{"compound": "Au-In-Zn compound Au2InZn3", "space_group": "No. 115", "method": "DFT-r2SCAN", "remark": "doubtful", "electronic DOS in a window of about ±0.2 eV centered on the Fermi energy [states/eV per atom]": 0.309}
{"compound": "Ti4ZnAlN2", "space_group": "P-6m2", "method": "DFT-r2SCAN", "titanium 3d density of states at the Fermi energy per eV per titanium atom": 0.66, "zinc 3d density of states at the Fermi energy per eV per zinc atom": 0.015, "aluminum 3p density of states at the Fermi energy per eV per aluminum atom": 0.051, "nitrogen 2p density of states at the Fermi energy per eV per nitrogen atom": 0.023}
{"compound": "CrV2NbN4", "space_group": "R3m", "method": "DFT-PBEsol", "total magnetic moment per atom [μB per atom]": 0.25}
{"compound": "NbVP", "space_group": "Pnma", "method": "DFT-r2SCAN", "energy of the highest-frequency phonon mode [meV]": 56}
{"compound": "Sr-Ag-In compound SrAgIn11", "space_group": "No. 12", "method": "DFT-r2SCAN", "interband imaginary permittivity ε″ at 0.5 eV": 164, "interband imaginary permittivity ε″ at 0.75 eV": 122, "interband imaginary permittivity ε″ at 1 eV": 95, "interband imaginary permittivity ε″ at 1.25 eV": 68, "interband imaginary permittivity ε″ at 1.5 eV": 44, "interband imaginary permittivity ε″ at 2 eV": 24}
{"compound": "ordered In0.75Ga0.25Se0.75S0.25", "space_group": "No. 8", "system": "at a pressure of 2 GPa", "method": "HSE06+D3(BJ)", "lowest zone-center optical phonon frequency (negative if imaginary) [cm^-1]": 45.70}
{"compound": "CrSbS", "space_group": "P213", "method": "DFT-r2SCAN", "valence band edge splitting ΔEv between spin channels [eV]": 0.13, "fully spin-polarised energy range at the bottom of the conduction band [eV]": 0.46}
{"compound": "radium manganese neptunium oxide (Ra2MnNpO6)", "space_group": "No. 225", "method": "r2SCAN+U", "atomic volume [A^3/atom]": 15.5}
{"compound": "titanium rhodium silicide (Ti4Rh7Si6)", "space_group": "No. 229", "method": "DFT-r2SCAN", "atomic volume [A^3/atom]": 14.1}
{"compound": "Ba-Pd-Al compound BaPdAl", "space_group": "No. 198", "method": "DFT-r2SCAN", "electronic density of states at the Fermi level N(EF) [per eV per atom]": 0.64}
{"compound": "Fe-Co-Ni compound FeCoNi2", "space_group": "No. 123", "method": "DFT-r2SCAN", "total magnetic moment per atom [μB per atom]": 1.50}
{"compound": "Ta-Co-Al compound Ta2CoAl3", "space_group": "No. 166", "method": "EAM (force field)", "remark": "doubtful: it relaxed to a cell whose proportions differ from the given one's by over 8%; without LO-TO splitting", "highest Γ-point phonon frequency [cm^-1]": 453}
{"compound": "Cs-Ti-Pb-Bi compound Cs2Ti9Pb5Bi6", "space_group": "No. 160", "method": "r2SCAN+rVV10", "remark": "the magnetic order is undecided", "total magnetic moment per atom [μB per atom]": 0.00}
{"compound": "cubic VN(100) grown on cubic ScPtSb(100)", "method": "r2SCAN+rVV10", "remark": "this method failed a lab check: work of separation", "work of separation per unit area [J/m2]": 1.22}
{"compound": "Ni2CoV3(PO4)6", "space_group": "P1", "method": "r2SCAN+U", "density-of-states mass of conduction electrons [m_0]": 19, "conduction-band effective DOS at room temperature [cm^-3]": 2.1e+21, "energy separation to the next conduction band of the same spin [eV]": 0.00, "E_CBM(opposite spin) − E_CBM [eV]": 0.00, "hole density-of-states effective mass [m_0]": 13, "effective valence band density of states (300 K) [cm^-3]": 1.2e+21}
{"compound": "La-Mg-Ru compound La2MgRu2", "space_group": "No. 15", "method": "DFT-r2SCAN", "bulk elastic modulus [GPa]": 62}
{"compound": "RhSBr", "space_group": "No. 216", "method": "DFT-r2SCAN", "Rh-site Vzz [×10²¹ V/m²]": -3.71, "EFG asymmetry parameter η at the Rh site": 0.00, "S-site Vzz [×10²¹ V/m²]": -5.60, "EFG asymmetry parameter η at the S site": 0.00, "modulus of the sulfur nuclear quadrupole coupling e²Qq/h [MHz]": 9.40, "highest ν_NQR(S) [MHz]": 4.70}
{"compound": "amorphous La2Hf2O7", "system": "interstitial N, mean over sites", "method": "DFT-HSE06", "remark": "this method missed its lab check; a learned potential made the glass", "vertical transition level (+1 → 0) relative to the valence band maximum [eV]": 3.95, "+1 → 0 charge transition level below the conduction band bottom, atoms fixed in the relaxed structure of charge state +1 [eV]": 1.38, "vertical transition level (0 → +1) relative to the valence band maximum [eV]": 0.79, "0 → +1 charge transition level below the conduction band bottom, atoms fixed in the relaxed structure of charge state 0 [eV]": 4.54, "vertical transition level (0 → -1) relative to the valence band maximum [eV]": 4.08, "0 → -1 charge transition level below the conduction band bottom, atoms fixed in the relaxed structure of charge state 0 [eV]": 1.25}
{"compound": "Nb5V2", "space_group": "I4/mmm", "method": "DFT-r2SCAN", "remark": "metallic, and in good metals electrons carry most of the heat", "K/μ": 4.51, "longitudinal sound velocity vL [km/s]": 4.90, "transverse acoustic velocity [km/s]": 2.03, "average sound velocity [km/s]": 2.29, "Debye temperature θD [K]": 265, "theoretical minimum κL [W m-1 K-1]": 0.75}
{"compound": "radium lanthanum bromide (RaLa2Br8)", "space_group": "No. 12", "method": "r2SCAN+rVV10", "valence-band separation Ev1 − Ev2 [eV]": 0.02}
{"compound": "Mn-Co-Al compound Mn3Co4Al", "space_group": "No. 229", "method": "DFT-r2SCAN", "density ρ [g/cm³]": 7.79, "formation energy with respect to competing phases [meV/atom]": 41, "energy of cohesion [eV/atom]": 4.26, "DOS at the Fermi level [per eV per atom]": 0.51}
{"compound": "Sr2AgGa", "space_group": "P4/mmm", "method": "DFT-PBEsol", "E_f [eV/atom]": -0.27}
{"compound": "BaAsSe3", "space_group": "No. 14", "system": "I_Se defect, lattice site 4e (0.36, 0.5, 0.27), growth environment where the defect forms most readily", "method": "r2SCAN+rVV10 with HSE06 band edges", "energy of formation for net charge +1 with the electron chemical potential at the VBM [eV]": 0.39, "energy of formation for net charge 0 with the electron chemical potential at the VBM [eV]": 1.67, "energy of formation for net charge -1 with the electron chemical potential at the VBM [eV]": 3.07}
{"compound": "titanium beryllium tin arsenide (TiBe8Sn7As16)", "space_group": "No. 82", "system": "(1 0 3) surface plane", "method": "DFT-r2SCAN", "remark": "may be polar", "E_surf [J/m2]": 0.91}
{"compound": "niobium sulfide (Nb5S4)", "space_group": "No. 87", "method": "DFT-HSE06", "remark": "doubtful: it includes the strain energy of another functional's geometry", "E_f [eV/atom]": -1.04}
{"compound": "cubic MgAg(111)/β-SiB3(110) contact", "method": "r2SCAN+rVV10 with HSE06 band edges", "remark": "this method failed a lab check: a barrier's change between two metals on one substrate", "φBn [eV]": 0.73, "φBp [eV]": 1.46}
{"compound": "NiCoTe2", "space_group": "Ibam", "method": "r2SCAN+rVV10", "bulk elastic modulus [GPa]": 36}
{"compound": "platinum nickel germanide (Pt2NiGe)", "space_group": "No. 69", "method": "DFT-r2SCAN", "volume-normalised absorption cross-section of a small spherical particle in water over 400–700 nm [μm²/μm³]": 11, "volume-normalised absorption cross-section of a small spherical particle in water over 700–1350 nm [μm²/μm³]": 2.9}
{"compound": "Ni-Cu compound Ni7Cu3", "space_group": "No. 12", "method": "DFT-r2SCAN", "elongation of the equilibrium crystal shape": 1, "equilibrium morphology flatness": 1, "mean surface energy of the equilibrium morphology [J/m2]": 2.049, "formation energy at a particle size of 5 nm [eV/atom]": 0.234, "Wulff crystal sphericity": 0.92}
{"compound": "rubidium sodium calcium hydride (RbNaCaH4)", "space_group": "No. 107", "method": "rev-vdW-DF2", "directionally averaged hole effective mass (harmonic mean) [m_0]": 1.969}
{"compound": "strontium chromite", "space_group": "No. 127", "method": "r2SCAN+U", "density-of-states mass of conduction electrons [m_0]": 27, "conduction-band effective DOS at room temperature [cm^-3]": 3.5e+21, "energy separation to the next conduction band of the same spin [eV]": 0.00, "mh [m_0]": 2.8, "hole density-of-states effective mass [m_0]": 6.6, "effective valence band density of states (300 K) [cm^-3]": 4.2e+20}
{"compound": "lead platinum chloride (Pb2PtCl6)", "space_group": "No. 14", "method": "r2SCAN+rVV10", "Pb-site Vzz [×10²¹ V/m²]": 10.7, "EFG asymmetry parameter η at the Pb site": 0.61}